Simulation summary

When titanium monobromide (R-3m, no. 166) is calculated with r2SCAN+rVV10, the volume of the unit cell (hexagonal axes, 12 atoms) is 255.8 Å³.
We ran r2SCAN+rVV10 on Pa<sub>2</sub>SrCs<sub>2</sub>S<sub>7</sub> (I4/mmm, no. 139) and found that its unit-cell volume is 752.9 Å³ and its number of atoms in the cell is 24.
When SnSrK<sub>2</sub>Cl<sub>6</sub> (P4/mmm, no. 123) is calculated with PBE, the cell volume V is 357.0 Å³ and the number of atoms in the cell is 10.
We ran r2SCAN+rVV10 on ReTiMo2Te8 (Pmm2) and found that its unit cell volume (Z = 1) is 310.5 Å³.
We ran HSE06 on Fr2CsRbPt2H4 (Amm2) and found that its volume of the unit cell (20 atoms) is 542.1 Å³ and its volume per atom is 27.11 Å³.
We ran r2SCAN on ScInN2 (R-3m) and found that its unit cell volume (hexagonal axes) is 144.8 Å³, its number of atoms in the cell is 12 and its volume per atom is 12.07 Å³.
When Ga<sub>2</sub>PtRa<sub>4</sub> (P-3m1, no. 164) is calculated with r2SCAN, the cell volume V (7 atoms) is 317.2 Å³.
We ran r2SCAN on Zr2InAl (Cmmm) and found that its unit cell volume (8 atoms) is 165.3 Å³.
We ran PBEsol on InTi<sub>2</sub>N MAX phase and found that its unit cell volume is 112.1 Å³, its number of formula units Z is 2 and its volume per atom is 14.01 Å³.
When Al<sub>2</sub>Cu<sub>2</sub>Co (Imm2, no. 44) is calculated with PBEsol, the conventional cell volume (Z = 2) is 123.0 Å³.
We ran SCAN+rVV10 on Pt<sub>3</sub>WS<sub>8</sub> (P-3m1, no. 164) and found that its conventional cell volume (Z = 1) is 227.6 Å³.
When Ce<sub>2</sub>KSe<sub>3</sub> (P6<sub>3</sub>/mmc, no. 194) is calculated with r2SCAN+rVV10, the unit cell volume (12 atoms) is 356.5 Å³.
When rock-salt americium phosphide is calculated with PBEsol, the unit cell volume is 178.6 Å³ and the number of atoms in the cell is 8.
We ran MACE-MPA-0+D3(BJ) (machine-learned potential) on Y<sub>2</sub>SSe<sub>2</sub> (R3m, no. 160) and found that its unit cell volume (hexagonal axes) is 398.7 Å³, its number of atoms in the cell is 15 and its volume per atom is 26.58 Å³.
When Ni6GaO8 (Fm-3m) is calculated with r2SCAN, the conventional cell volume (60 atoms) is 565.8 Å³.
When InRhSc<sub>4</sub> (F-43m, no. 216) is calculated with r2SCAN, the unit cell volume (Z = 16) is 2087 Å³.
When ScAu<sub>2</sub>O<sub>4</sub> (C2/c, no. 15) is calculated with r2SCAN, the volume of the unit cell is 332.4 Å³ and the number of atoms in the cell is 28.
When RuFe (Fd-3m, no. 227) is calculated with PET-OMat-S (machine-learned potential) (remark: not the ground state), the unit cell volume (Z = 16) is 413.0 Å³ and the volume per atom is 12.91 Å³.
When RuMgN<sub>2</sub> (I-42d, no. 122) is calculated with HSE06, the volume of the unit cell is 196.5 Å³ and the number of formula units Z is 4.
We ran EAM (force field) on μ-Co<sub>6</sub>Ta<sub>7</sub> and found that its unit cell volume (hexagonal axes, 39 atoms) is 569.4 Å³.
When TaMo2C2 (P4/mbm) is calculated with r2SCAN, the volume of the unit cell is 113.9 Å³, the number of atoms in the cell is 10 and the volume per atom is 11.39 Å³.
We ran HSE06 on Hg<sub>2</sub>Cu<sub>3</sub>NaGe<sub>2</sub>S<sub>8</sub> (C2, no. 5) and found that its cell volume is 678.0 Å³ and its number of formula units Z is 2.
When ScBeAlSiC3 (P63mc) is calculated with r2SCAN, the unit cell volume is 145.5 Å³, the number of atoms in the cell is 14 and the volume per atom is 10.39 Å³.
We ran optB88-vdW on MgPd2Ag (Fm-3m) and found that its cell volume is 260.9 Å³, its number of formula units Z is 4 and its volume per atom is 16.31 Å³.